Computed values

crystal; space group; method; result
Ac4SiS3; I4/mmm, No. 139; r2SCAN+rVV10; "interband ε2 (3 eV) 4.1; interband ε2 (5 eV) 5.2"
Ru2Rh3Pt3; Immm; DFT-r2SCAN; "interband ε2 (3 eV) 17; interband ε2 (5 eV) 4.3"
intermetallic SrAu4Cd2; I4/mmm, No. 139; DFT-r2SCAN; "interband ε2 (0.5 eV) 28; interband ε2 (0.75 eV) 30; interband ε2 (1 eV) 28; interband ε2 (1.25 eV) 29; interband ε2 (1.5 eV) 29; interband ε2 (2 eV) 27"
intermetallic Cr2NiRh5; I4/mmm, No. 139; DFT-r2SCAN; "interband ε2 (3 eV) 21; interband ε2 (5 eV) 5.1"
intermetallic Re6IrPd; P-6m2, No. 187; DFT-r2SCAN; "interband ε2 (0.5 eV) 52; interband ε2 (0.75 eV) 55; interband ε2 (1 eV) 45; interband ε2 (1.25 eV) 34; interband ε2 (1.5 eV) 33; interband ε2 (2 eV) 28"
intermetallic TaMoPt2; P4/mmm, No. 123; DFT-r2SCAN; "interband ε2 (0.5 eV) 38; interband ε2 (0.75 eV) 36; interband ε2 (1 eV) 36; interband ε2 (1.25 eV) 45; interband ε2 (1.5 eV) 39; interband ε2 (2 eV) 34"
intermetallic Li7Sn3; P21/m, No. 11; DFT-r2SCAN; "interband ε2 (0.5 eV) 14; interband ε2 (0.75 eV) 12; interband ε2 (1 eV) 18; interband ε2 (1.25 eV) 20; interband ε2 (1.5 eV) 17; interband ε2 (2 eV) 15"
intermetallic VFeRhIr; I-4m2, No. 119; DFT-r2SCAN; "interband ε2 (0.5 eV) 48; interband ε2 (0.75 eV) 53; interband ε2 (1 eV) 48; interband ε2 (1.25 eV) 42; interband ε2 (1.5 eV) 48; interband ε2 (2 eV) 40"
intermetallic ScPdZn11; C2/m, No. 12; DFT-r2SCAN; "interband ε2 (3 eV) 20; interband ε2 (5 eV) 4.8"
intermetallic Ta2Ga3Al; C2/m, No. 12; DFT-r2SCAN; "interband ε2 (3 eV) 22; interband ε2 (5 eV) 13"
MgAg6Ge; P4/mmm; DFT-r2SCAN; "interband ε2 (3 eV) 7.9; interband ε2 (5 eV) 3.9"
cobalt copper arsenide CoCuAs; P4/nmm, No. 129; DFT-r2SCAN; "interband ε2 (0.5 eV) 28; interband ε2 (0.75 eV) 27; interband ε2 (1 eV) 26; interband ε2 (1.25 eV) 25; interband ε2 (1.5 eV) 22; interband ε2 (2 eV) 14"
yttrium aluminum silicide Y5AlSi5; Cmcm, No. 63; DFT-r2SCAN; "interband ε2 (3 eV) 14; interband ε2 (5 eV) 9.6"
GdIn; Pmmm; DFT-r2SCAN; "interband ε2 (0.5 eV) 39; interband ε2 (0.75 eV) 32; interband ε2 (1 eV) 27; interband ε2 (1.25 eV) 18; interband ε2 (1.5 eV) 17; interband ε2 (2 eV) 19"
ZrPt; Pm-3m; DFT-r2SCAN; "interband ε2 (3 eV) 3.1; interband ε2 (5 eV) 14"
calcium palladium antimonide Ca2Pd3Sb4; I4/mmm, No. 139; DFT-r2SCAN; "interband ε2 (0.5 eV) 68; interband ε2 (0.75 eV) 47; interband ε2 (1 eV) 36; interband ε2 (1.25 eV) 25; interband ε2 (1.5 eV) 20; interband ε2 (2 eV) 9.0"